Computed values

With r²SCAN+U, we obtain for Cs2CoTeO6 (P-3m1) a volume of the unit cell of 184.0 Å³, a number of formula units Z of 1 and a volume per atom of 18.40 Å³. With PBEsol, we obtain for TaMo2C (P6_3/mmc) a volume of the unit cell of 110.4 Å³ and a number of formula units Z of 2. Calculations on defect chalcopyrite mercury thiogallate with r2SCAN yield a volume of the unit cell (Z = 2) of 320.6 Å³. With PBEsol, we obtain for NaHO (Cmc2_1) a volume of the unit cell (12 atoms) of 116.5 Å³ and a volume per atom of 9.706 Å³. Calculations on SrMgSb2 (P4/nmm) with r2SCAN yield a volume of the unit cell (8 atoms) of 241.3 Å³. With PBEsol, we obtain for BaHfV2O8 (P-3m1) a volume of the unit cell of 195.6 Å³ and a number of formula units Z of 1. Calculations on AgPb2YSe4 (Cmmm) with r²SCAN+rVV10 yield a volume of the unit cell (16 atoms) of 425.1 Å³. Calculations on Ba2AgAuBi2 (P-6m2) with PBE yield a volume of the unit cell of 204.5 Å³, a number of atoms in the cell of 6 and a volume per atom of 34.08 Å³. Calculations on Ca3ZnSi2 (Pnma) with r2SCAN yield a volume of the unit cell of 598.1 Å³ and a number of atoms in the cell of 24. With HISS, we obtain for Lu2C (R-3m) a volume of the unit cell (hexagonal axes, Z = 3) of 188.0 Å³. Calculations on CaHfRu6B4 (Pmmm) with r2SCAN yield a volume of the unit cell of 153.8 Å³ and a number of atoms in the cell of 12. Calculations on Cu2InGaSe2S2 (Fmm2) with HSE06 yield a volume of the unit cell of 696.0 Å³ and a number of atoms in the cell of 32. Calculations on ScPd5Ge (P4/mmm) with r2SCAN yield a volume of the unit cell (7 atoms) of 111.6 Å³. With HSE06, we obtain for V5Ir (Cmmm) a volume of the unit cell of 156.5 Å³ and a number of formula units Z of 2. Calculations on Ba2SbH (R-3m) with r²SCAN+rVV10 yield a volume of the unit cell (hexagonal axes) of 391.7 Å³ and a number of formula units Z of 3. Calculations on Zn4Sb7AsO16 (Pm) with r²SCAN+rVV10 yield a volume of the unit cell (28 atoms) of 420.0 Å³. Calculations on ZrMoN (P4/nmm) with PBEsol yield a volume of the unit cell (Z = 2) of 79.02 Å³. Calculations on CrFeCo6Si8 (R3) with PBEsol yield a volume of the unit cell (hexagonal axes, Z = 3) of 518.1 Å³. Calculations on BaAuGaSn2 (I4mm) with r2SCAN yield a volume of the unit cell of 262.6 Å³ and a number of atoms in the cell of 10. Calculations on Sr2CoMnO5 (Cm) with r2SCAN yield a volume of the unit cell (Z = 2) of 230.4 Å³. With r2SCAN, we obtain for InP2O4Br (P4/mmm) a volume of the unit cell (Z = 1) of 104.7 Å³. Calculations on Ca2VO3 (P-3m1) with HSE06 yield a volume of the unit cell of 73.56 Å³, a number of atoms in the cell of 6 and a volume per atom of 12.26 Å³. With LDA, we obtain for NaAg2BiCl6 (R3) a volume of the unit cell (hexagonal axes, 30 atoms) of 719.9 Å³. With r²SCAN+D3(BJ), we obtain for Zn2GeSiSb4 (I-4) a volume of the unit cell of 439.8 Å³ and a number of formula units Z of 2. Calculations on MoSSe (P-3m1) with PBE+D3(BJ) yield a volume of the unit cell (Z = 2) of 110.7 Å³. Calculations on delta-WN (P-6m2) with PBE yield a volume of the unit cell of 20.70 Å³ and a number of formula units Z of 1. With HSE06, we obtain for Cu2Ga2W3MoO16 (Pc) a volume of the unit cell of 528.0 Å³ and a number of formula units Z of 2. Calculations on Ag3InGa2S6 (I-4) with HSE06+D3 yield a volume of the unit cell (Z = 4) of 1046 Å³. Calculations on elpasolite Rb2KVF6 with PBEsol yield a volume of the unit cell (Z = 4) of 692.2 Å³. Calculations on BaCu14O8 (F222) with r²SCAN+U yield a volume of the unit cell of 1309 Å³ and a number of formula units Z of 4. Calculations on Fe2Al (P-3m1) with PBEsol yield a volume of the unit cell (Z = 1) of 35.36 Å³ and a volume per atom of 11.79 Å³. With PET-OMat-S (machine-learned potential), we obtain for Ru2GeSi (P2_1) a volume of the unit cell of 111.6 Å³ and a number of formula units Z of 2.